intermetallic Li2MgPb in P63/mmc by DFT-PBE -> unit cell volume 182.6 Å³, number of atoms in the cell 8
indium gallium arsenide InGa4As5 in R3m by DFT-r2SCAN -> unit cell volume (hexagonal axes) 716.2 Å³, number of formula units Z 3
intermetallic Ca2Mg7Hg2 in Ibam by DFT-r2SCAN -> volume of the conventional unit cell 1088 Å³, number of atoms in the cell 44
In3Al2B2N7 in I4mm by DFT-r2SCAN -> unit cell volume (28 atoms) 290.6 Å³
intermetallic CoPd2Al3 in P4/mmm by DFT-PBEsol -> volume of the conventional unit cell (Z = 1) 78.98 Å³, volume per atom 13.16 Å³
potassium copper zirconium sulfide KCuZrS3 in Cmcm by DFT-r2SCAN -> volume of the unit cell 518.9 Å³, number of formula units Z 4, volume per atom 21.62 Å³
YHF in F-43m by DFT (LDA) -> unit cell volume (Z = 4) 147.0 Å³
gadolinium platinum germanide GdPt3Ge in P4mm by DFT-r2SCAN -> volume of the conventional unit cell (Z = 1) 93.90 Å³, volume per atom 18.78 Å³
Ag3Ga2FeSeS5 in P1 by PET-OMat-S (machine-learned potential) -> cell volume (24 atoms) 537.0 Å³, volume per atom 22.37 Å³
Cd4ZnHgSe2Te4 in P3m1 by PET-OMAD-S (machine-learned potential) -> volume of the unit cell (Z = 1) 374.7 Å³
sodium lead fluoride NaPbF3 in Pna21 by DFT-r2SCAN -> cell volume 305.6 Å³, number of atoms in the cell 20, volume per atom 15.28 Å³
intermetallic YAu3Al3 in P21/m by DFT-r2SCAN -> volume of the unit cell (14 atoms) 261.9 Å³, volume per atom 18.71 Å³